Simulation summary

Q: What does HSE06 give for Si diffusing interstitially in diamond-cubic carbon (q=0, unpaired electrons: 2) (remark: If the spin changes on the way, to 0 unpaired electrons, the barrier in r2SCAN could be as low as 4.75 eV; If the spin changes on the way, to 0 unpaired electrons, the barrier in HSE06 could be as low as 4.83 eV, or lower if opposite spins part)?
A: The migration energy barrier for 3D percolation is 6.84 eV.

Q: What does HSE06 give for H diffusing interstitially in bixbyite yttria (q=+1) (remark: this method missed its lab check)?
A: The migration energy barrier for 3D percolation is 0.94 eV.